Computed values

At the r2SCAN level, NaAgF2 (R-3m) shows a computed E_gap of 1.95 eV.
According to r²SCAN0, Be2Zn3S4Se (I-4m2, No. 119) ([100]–[001] shear strain: +1.2%) has a computed E_gap of 4.83 eV.
According to HSE06, BiGeTe3 (P21/m, No. 11) has a computed E_gap of 0.00 eV.
According to HSE06, C3H10CdCl2O2S (Pna21) has a computed E_gap of 5.68 eV.
According to HSE06, Y2SSe2 (Immm, No. 71) (ε_biax = -1.5% in the (100) plane) has a computed E_gap of 1.93 eV.
At the HSE06 level, RbK2GaAs2 (Ibam) shows a computed E_gap of 1.08 eV.
According to HSE06, Cu2MnCl6 (P21/c, No. 14) has a computed E_gap of 1.58 eV.
According to r2SCAN, CrNb9O6 (P4mm, No. 99) has a computed E_gap of 0.00 eV.
According to HSE06, ZrPdAuAl (Imm2, No. 44) has a computed E_gap of 0.00 eV.
At the HSE06 level, Mg2FeMoO6 (P1, No. 1) shows a computed E_gap of 1.37 eV.
According to PBEsol+DMFT, KH2MnPO5 (100) (Pmn21, No. 31) (slab thickness = 8.5 Å) (remark: not the ground state) has a computed E_gap of 4.71 eV.
According to r2SCAN, CsTaW2N6 (I41/a, No. 88) has a computed E_gap of 2.36 eV.
According to HSE06, lakargiite (CaZrO3) has a computed E_gap of 5.64 eV.
At the B3LYP level, Mg2SnCdSe4 (C2/m) shows a computed E_gap of 1.21 eV.
At the HSE06 level, Rb2CdThS4 (P2/m, No. 10) shows a computed E_gap of 2.86 eV.
At the r²SCAN+rVV10 level, Mg2Ga2Te2S3 (P-3m1, No. 164) shows a computed E_gap of 1.59 eV.